monoclinic RbTaO3 (space group C2/m), C on O's site, site 4i at 0.12 0 0.45, in the growth that favours it most; r2SCAN with HSE06 band edges; formation energy with Fermi level in mid gap 3.38 eV